Calculated properties

## Nb$_4$AlSnC$_2$ (space group P-6m2)
r²SCAN results
mean imaginary part of the interband dielectric function from 800 to 2500 nm: 33

## Ti$_5$Ga$_2$Ge (space group I4/mcm)
r²SCAN results
magnitude of e²qQ/h at the Ge site: 8.30 MHz
highest pure quadrupole resonance frequency of germanium: 1.38 MHz

## melt-quenched amorphous Ge$_{0.25}$S$_{0.75}$
r2SCAN+rVV10 results
remark: a learned potential made the glass; its conductivities tend to be high
amorphous limit of thermal conductivity (Cahill–Pohl) at 300 K: 0.31 W/m-K
Cahill-Pohl minimum thermal conductivity at high temperature: 0.31 W/m-K
longitudinal elastic wave speed: 2.46 km s⁻¹
transverse acoustic velocity: 1.40 km s⁻¹

## amorphous Hf55Lu34Al11 oxide
r2SCAN+rVV10 results
remark: a learned potential made the glass
harmonic lattice specific heat C$_V$ at 500 K: 0.328 kJ/(kg K)
harmonic lattice specific heat C$_V$ at 600 K: 0.339 kJ/(kg K)

## Ta4Ir5In (space group Pmmm)
r²SCAN results
real part of the dielectric function at 633 nm: 11
optical dielectric constant (imaginary part, 633 nm): 19

## ordered Sn$_{0.875}$Ge$_{0.125}$O$_2$ (space group Immm), V$_\text{Ge}$ defect
r2SCAN with HSE06 band edges results
number of unpaired electrons per defect of charge +4: 0.00
number of unpaired electrons per defect of charge +3: 1
number of unpaired electrons per defect of charge +2: 0.00
number of unpaired electrons per defect of charge +1: 1
number of unpaired electrons per defect of charge 0: 0.00
number of unpaired electrons per defect of charge -3: 1

## Co$_5$Pb (space group Cmmm)
GGA-PBEsol results
ρ$_{calc}$: 11.35 g/cm3
average distance from each atom to its closest neighbor: 2.437 Å
a: 3.681 Å
cell parameter along the b axis: 10.93 Å
lattice parameter c: 3.650 Å
⟨d$_{NN}$⟩ (Pb site, 12-fold coordination): 2.665 Å

## Cu$_2$AgGa$_8$ (space group C2/m)
r²SCAN results
hyperbolic bandwidth: 0.00 eV
mean imaginary part of the interband dielectric function from 800 to 2500 nm: 85

## Mg$_2$HfZrN$_4$ (space group P2/m), p-type transport
r2SCAN+SOC results
thermopower S with 1e+18 carriers/cm³ at 900 K: 762 μV/K
thermopower S with 1e+19 carriers/cm³ at 900 K: 565 μV/K
thermopower S with 1e+20 carriers/cm³ at 900 K: 368 μV/K
thermopower S with 1e+21 carriers/cm³ at 900 K: 181 μV/K

## LiTlUTe$_3$ (space group Cmcm)
r2SCAN+rVV10 results
electron effective mass m$_e$* along the c direction: 3.2 m_0
a-axis electron effective mass: 5.9 m_0
m$_e$* along b: 10 m_0

## KNaLaNbO$_5$ (space group P4/nmm), V$_\text{Na}$ defect, at the chemical potential limit most favorable to the defect
r2SCAN with HSE06 band edges results
charge-state 0 formation energy (E$_F$ at the VB maximum): 1.82 eV
charge-state -1 formation energy (E$_F$ at the VB maximum): 3.11 eV

## elpasolite Cs$_2$NaScF$_6$ (space group Fm-3m), F$_\text{i}$ defect
r2SCAN with HSE06 band edges results
zero-phonon line for electron capture in charge state 0: 6.46 eV
lattice reorganization energy λ (e⁻ capture, initial q = 0): 1.98 eV
average vibrational quantum for electron capture by a centre of charge 0: 53 meV
lower-bound Huang-Rhys factor for capture of an electron by the defect with charge 0: 37.1
emission peak energy for radiative electron capture in charge state 0: 4.47 eV